Calculated properties

Formula & Space group & Functional & Remark & Result \\
\hline
As1 Ir1 S4 & C2/m, no. 12 & HSE06+SOC & - & thermopower S (undoped, T = 600 K) -350 uV/K; thermopower S (undoped, T = 900 K) -241 uV/K \\
orthorhombic Sb₂Se₃ & - & r2SCAN+SOC & The undoped crystal's own electrons and holes change the coefficient by 10 μV/K or more up to 10¹⁸ per cm³ at 900 K, and the second set's often at heavier doping and lower temperature too. Those values hang on the gap, and on giving electrons and holes the same relaxation time. r2SCAN usually makes a gap too narrow. HSE06 gives these bands a gap of 1.31 eV & Seebeck coefficient along b at zero doping and T = 600 K -658 uV/K; Seebeck coefficient along b at zero doping and T = 900 K -440 uV/K; Seebeck tensor component Scc at 600 K without doping 98 uV/K; Seebeck tensor component Scc at 900 K without doping 33 uV/K \\
Cd4ZnSe5 & R3m & r2SCAN+SOC & The undoped crystal's own electrons and holes change the coefficient by 10 μV/K or more up to 10¹⁸ per cm³ at 900 K, and the second set's often at heavier doping and lower temperature too. Those values hang on the gap, and on giving electrons and holes the same relaxation time. r2SCAN usually makes a gap too narrow. HSE06 gives these bands a gap of 1.45 eV & thermopower S (undoped, T = 600 K) -674 uV/K; thermopower S (undoped, T = 900 K) -457 uV/K \\
Al1 Mg1 Rh1 Ti1 & F4̄3m, no. 216 & r2SCAN+SOC & The undoped crystal's own electrons and holes change the coefficient by 10 μV/K or more up to 10¹⁸ per cm³ at 600 K and up to 10¹⁹ at 900 K, and the second set's often at heavier doping and lower temperature too. Those values hang on the gap, and on giving electrons and holes the same relaxation time. HSE06 gives these bands a gap of 1.11 eV & thermopower S (undoped, T = 600 K) 72 uV/K; thermopower S (undoped, T = 900 K) 72 uV/K \\
Sc2 Te3 & Fddd, no. 70 & r2SCAN+SOC & The undoped crystal's own electrons and holes change the coefficient by 10 μV/K or more up to 10¹⁹ per cm³ at 300 K, up to 10²⁰ at 600 K and up to 10²⁰ at 900 K, and the second set's often at heavier doping and lower temperature too. Those values, of which some even have their sign reversed, hang on the overlap, and on giving electrons and holes the same relaxation time. r2SCAN can close a real gap. HSE06 gives these bands a gap of 0.26 eV & thermopower S (undoped, T = 300 K) -17 uV/K; thermopower S (undoped, T = 600 K) -16 uV/K; thermopower S (undoped, T = 900 K) -13 uV/K \\
monoclinic RuP₄ & - & HSE06+SOC & - & thermoelectric power of the undoped crystal along its lowest-resistivity direction at 900 K 369 uV/K; intrinsic Seebeck coefficient along the second most conductive axis at 900 K -109 uV/K; 900 K undoped thermopower along the axis of third-highest σ 352 uV/K \\
Sb2 Sn2 Te5 & P3̄m1, no. 164 & HSE06+SOC & - & thermopower S (undoped, T = 600 K) 158 uV/K; thermopower S (undoped, T = 900 K) 130 uV/K \\
Ge1 Ir1 Sc1 & Pnma, no. 62 & r2SCAN+SOC & The undoped crystal's own electrons and holes change the coefficient by 10 μV/K or more up to 10²¹ per cm³ at 300 K, up to 10²¹ at 600 K and up to 10²¹ at 900 K, and the second set's often at heavier doping and lower temperature too. Those values, of which some even have their sign reversed, hang on the overlap, and on giving electrons and holes the same relaxation time. HSE06 gives these bands no gap & Seebeck tensor component Scc at 300 K without doping 34 uV/K; Seebeck tensor component Scc at 600 K without doping 56 uV/K; Seebeck tensor component Scc at 900 K without doping 59 uV/K \\
BiAlAsO6 & P-31c & r2SCAN+SOC & The undoped crystal's own electrons and holes change the coefficient by 10 μV/K or more up to 10²¹ per cm³ at 300 K, up to 10²¹ at 600 K and up to 10²¹ at 900 K, and the second set's often at heavier doping and lower temperature too. Those values hang on the overlap, and on giving electrons and holes the same relaxation time. r2SCAN can close a real gap. HSE06 gives these bands no gap & Seebeck coefficient along a at zero doping and T = 300 K -1 uV/K; Seebeck coefficient along a at zero doping and T = 600 K 4 uV/K; Seebeck coefficient along a at zero doping and T = 900 K 11 uV/K; Seebeck tensor component Scc at 300 K without doping 6 uV/K; Seebeck tensor component Scc at 600 K without doping 9 uV/K; Seebeck tensor component Scc at 900 K without doping 14 uV/K \\
InAsS & P21/m & HSE06+SOC & - & thermoelectric power of the undoped crystal along its lowest-resistivity direction at 600 K 71 uV/K; thermoelectric power of the undoped crystal along its lowest-resistivity direction at 900 K 67 uV/K \\
orthorhombic MgSnN₂ & - & r2SCAN+SOC & - & Seebeck coefficient along a at zero doping and T = 900 K -766 uV/K; Seebeck coefficient along b at zero doping and T = 900 K -799 uV/K; Seebeck tensor component Scc at 900 K without doping -638 uV/K \\
Ag1 La5 S8 & I4̄, no. 82 & r2SCAN+SOC & - & Seebeck coefficient along a at zero doping and T = 900 K 54 uV/K; Seebeck tensor component Scc at 900 K without doping -1134 uV/K \\
Ba1 P2 Sr1 Zn1 & Cmc2₁, no. 36 & r2SCAN+SOC & The undoped crystal's own electrons and holes change the coefficient by 10 μV/K or more up to 10¹⁸ per cm³ at 900 K, and the second set's often at heavier doping and lower temperature too. Those values hang on the gap, and on giving electrons and holes the same relaxation time. r2SCAN usually makes a gap too narrow. HSE06 gives these bands a gap of 1.28 eV & Seebeck coefficient along a at zero doping and T = 600 K -301 uV/K; Seebeck coefficient along a at zero doping and T = 900 K -267 uV/K; Seebeck coefficient along b at zero doping and T = 600 K 139 uV/K; Seebeck coefficient along b at zero doping and T = 900 K 99 uV/K; Seebeck tensor component Scc at 600 K without doping -118 uV/K \\
Ag2 Ge1 P2 & I4̄2d, no. 122 & HSE06+SOC & - & Seebeck coefficient along a at zero doping and T = 300 K -208 uV/K; Seebeck coefficient along a at zero doping and T = 600 K -148 uV/K; Seebeck coefficient along a at zero doping and T = 900 K -126 uV/K; Seebeck tensor component Scc at 300 K without doping 383 uV/K; Seebeck tensor component Scc at 600 K without doping 244 uV/K; Seebeck tensor component Scc at 900 K without doping 192 uV/K \\
β-MgAgSb & - & r2SCAN+SOC & The undoped crystal's own electrons and holes change the coefficient by 10 μV/K or more up to 10²¹ per cm³ at 300 K, up to 10²¹ at 600 K and up to 10²¹ at 900 K, and the second set's often at heavier doping and lower temperature too. Those values hang on the overlap, and on giving electrons and holes the same relaxation time. r2SCAN can close a real gap. HSE06 gives these bands no gap & thermopower S (undoped, T = 300 K) 7 uV/K; thermopower S (undoped, T = 600 K) 13 uV/K; thermopower S (undoped, T = 900 K) 15 uV/K \\
Cd2Zn2TeSe3 & C2 & HSE06+SOC & - & thermopower S (undoped, T = 900 K) -636 uV/K \\
Hg4 S1 Se1 Te2 & I4̄2m, no. 121 & HSE06+SOC & - & Seebeck coefficient along a at zero doping and T = 300 K -77 uV/K; Seebeck coefficient along a at zero doping and T = 600 K -64 uV/K; Seebeck coefficient along a at zero doping and T = 900 K -53 uV/K; Seebeck tensor component Scc at 300 K without doping 27 uV/K; Seebeck tensor component Scc at 600 K without doping -32 uV/K; Seebeck tensor component Scc at 900 K without doping -48 uV/K \\
S1 Si1 Zr1 & P4/nmm, no. 129 & r2SCAN+SOC & The undoped crystal's own electrons and holes change the coefficient by 10 μV/K or more up to 10²⁰ per cm³ at 300 K, up to 10²¹ at 600 K and up to 10²¹ at 900 K, and the second set's often at heavier doping and lower temperature too. Those values hang on the overlap, and on giving electrons and holes the same relaxation time. r2SCAN can close a real gap & thermopower S (undoped, T = 900 K) 20 uV/K \\
P2 Se6 Te1 & R3, no. 146 & HSE06+SOC & - & Seebeck coefficient along a at zero doping and T = 900 K 387 uV/K; Seebeck tensor component Scc at 900 K without doping 130 uV/K \\
B1 Te1 & R3̄m, no. 166 & HSE06+SOC & - & Seebeck tensor component Scc at 900 K without doping 538 uV/K \\
SrCuSb & P63/mmc & r2SCAN+SOC & The undoped crystal's own electrons and holes change the coefficient by 10 μV/K or more up to 10¹⁹ per cm³ at 300 K, up to 10¹⁹ at 600 K and up to 10²⁰ at 900 K, and the second set's often at heavier doping and lower temperature too. Those values hang on the overlap, and on giving electrons and holes the same relaxation time. r2SCAN can close a real gap. HSE06 gives these bands a gap of 0.23 eV & thermopower S (undoped, T = 900 K) 16 uV/K \\
As1 Ge1 P1 Zn1 & I2₁2₁2₁, no. 24 & r2SCAN+SOC & The undoped crystal's own electrons and holes change the coefficient by 10 μV/K or more up to 10¹⁸ per cm³ at 900 K, and the second set's often at heavier doping and lower temperature too. Those values hang on the gap, and on giving electrons and holes the same relaxation time. r2SCAN usually makes a gap too narrow. HSE06 gives these bands a gap of 1.60 eV & Seebeck coefficient along a at zero doping and T = 600 K -274 uV/K; Seebeck coefficient along a at zero doping and T = 900 K -169 uV/K; Seebeck coefficient along b at zero doping and T = 600 K -302 uV/K; Seebeck coefficient along b at zero doping and T = 900 K -176 uV/K; Seebeck tensor component Scc at 600 K without doping -245 uV/K; Seebeck tensor component Scc at 900 K without doping -149 uV/K \\
Pt2 Rb1 S3 & R3̄m, no. 166 & r2SCAN+SOC & The undoped crystal's own electrons and holes change the coefficient by 10 μV/K or more up to 10¹⁸ per cm³ at 900 K, and the second set's often at heavier doping and lower temperature too. Those values hang on the gap, and on giving electrons and holes the same relaxation time. r2SCAN usually makes a gap too narrow. HSE06 gives these bands a gap of 2.07 eV & Seebeck coefficient along a at zero doping and T = 900 K -674 uV/K; Seebeck tensor component Scc at 900 K without doping -530 uV/K \\
Cu(C₄H₄N₂)(SCN) & P2₁, no. 4 & r2SCAN+SOC & - & thermoelectric power of the undoped crystal along its lowest-resistivity direction at 900 K 814 uV/K; intrinsic Seebeck coefficient along the second most conductive axis at 900 K 809 uV/K \\